compound, space group, method, result
Cu5Hg2Al intermetallic, "I4/mmm, #139", HSE06 hybrid DFT, cell volume (Z = 2) 232.0 Å³
Li4Cl2IBr, I-4, HSE06 hybrid DFT, unit cell volume 390.4 Å³; number of formula units Z 2
potassium platinum arsenide (K4PtAs2), "R-3m, #166", r2SCAN+rVV10, "volume of the unit cell (hexagonal axes, 21 atoms) 733.5 Å³"
FePt4Ni3 intermetallic, "P4mm, #99", DFT (PBE), cell volume (Z = 1) 108.7 Å³; volume per atom 13.59 Å³
copper(III) fluoride, "Fd-3m, #227", r2SCAN+U, unit-cell volume 983.0 Å³; number of atoms in the cell 64
Ca5P3H, "P6_3/mcm, #193", r2SCAN+rVV10, volume of the conventional unit cell (18 atoms) 381.4 Å³
rock-salt YN, Fm-3m, DFT (PBEsol), unit cell volume 114.5 Å³; number of atoms in the cell 8
barium cadmium bismuth antimonide (Ba2CdBiSb), "Cmc2_1, #36", r2SCAN+rVV10, unit cell volume 771.8 Å³; number of atoms in the cell 20; volume per atom 38.59 Å³